Calculated properties

TM gives Ti2ZnGa [P4/mmm] (biaxially strained by +3.6% in the (001) plane) a volume of 15.4 Å³ per atom.
PBEsol gives Nb4WC2N3 [P-6m2] an elastic constant C33 of 837.8 GPa, an elastic constant C44 of 215.6 GPa, a Poisson's ratio (Hill average) of 0.243, a longitudinal speed of sound in a polycrystal of 8.009 km/s, a transverse speed of sound in a polycrystal of 4.666 km/s and an elastic Debye temperature of 699.6 K.